Ba3Sr4O7 in Immm by r²SCAN -> net moment per formula unit 0.00 μB
Ti2TaGe2 in #127 by r²SCAN -> net moment per formula unit 0.00 μB
FeCoNi3 in #160 by r²SCAN (remark: another spin order may be lower) -> net moment per formula unit 6.78 μB
RbTlSe in #156 by r2SCAN+rVV10 -> net moment per formula unit 0.00 μB
BiAs3O6 in #19 by r²SCAN -> net moment per formula unit 0.00 μB
CoI6 in I41/a by r2SCAN+U+rVV10 -> net moment per formula unit 0.00 μB
UWB4 in Cmmm by HSE06 (remark: other calculations of this phase find no net moment) -> net moment per formula unit 1.66 μB
LiMgPdIn in #216 by r²SCAN -> net moment per formula unit 0.00 μB
GdNb2Al4 in #139 by PBEsol+U (remark: another spin order may be lower) -> net moment per formula unit 7.33 μB
UNI in #129 by rVV10+SOC -> net moment per formula unit 1.72 μB
anhydrite (CaSO4) in #63 by r2SCAN+rVV10 -> net moment per formula unit 0.00 μB
SrCo2GeO6 in #40 by r2SCAN+U -> net moment per formula unit 0.00 μB
Cs2CuInCl6 in #225 by r2SCAN+rVV10 -> net moment per formula unit 0.00 μB
RhCo7 in #225 by LDA -> net moment per formula unit 11.80 μB
Ni2Co3Pd2 in C2/m by PBEsol -> net moment per formula unit 7.36 μB
SrPt2As2 in #60 by HSE06 -> net moment per formula unit 0.00 μB
Nd2Pd2O5 in #84 by r2SCANh (remark: 4f moments left out) -> net moment per formula unit 0.00 μB
Eu2SeTe in #123 by PBE (remark: another spin order may be lower) -> net moment per formula unit 14.0 μB
CrCo2PdN in #123 by MS1 (remark: another spin order may be lower) -> net moment per formula unit 6.06 μB
ZnCN2 in R-3m by PBE -> net moment per formula unit 0.00 μB
PbThF8 in #2 by r²SCAN -> net moment per formula unit 0.00 μB
Ca8In2Al in #71 by r²SCAN -> net moment per formula unit 0.38 μB
Pb4(CO3)Cl6·H2O in P21/m by r2SCAN+rVV10 -> net moment per formula unit 0.00 μB
Ag2NiO2 in #162 by r²SCAN -> net moment per formula unit 0.00 μB
Sn2TeI2 in R-3m by r2SCAN+rVV10 -> net moment per formula unit 0.00 μB
LuPdAs in #189 by r²SCAN -> net moment per formula unit 0.00 μB
B5C2 in P21/c by r²SCAN -> net moment per formula unit 0.00 μB
V2Ru5As in #55 by r²SCAN -> net moment per formula unit 0.00 μB
FeSbO4 in #109 by PBE+U -> net moment per formula unit 0.00 μB
MnFeTe4 in C2/m by r2SCAN+rVV10 -> net moment per formula unit 3.27 μB
KMgAlP2 in #67 by LAK -> net moment per formula unit 0.00 μB
Sc3SnN in #221 by r²SCAN -> net moment per formula unit 0.00 μB